We ran PBE+D3 on CaO (remark: doubtful) and found that its unit-cell volume is 111.0 Å³, its number of formula units Z is 4 and its volume per atom is 13.88 Å³.
We ran r2SCAN meta-GGA on tetragonal K2CuMnF6 (I4/mmm) and found that its unit-cell volume (Z = 2) is 272.8 Å³.
When orthorhombic BaEu2ZnO5 (Pnma) is calculated with DFT (PBE), the unit-cell volume (36 atoms) is 534.2 Å³.
We ran DFT (PBEsol) on orthorhombic Zn2SnGeAs4 (Fmm2) and found that its unit-cell volume is 758.2 Å³ and its number of formula units Z is 4.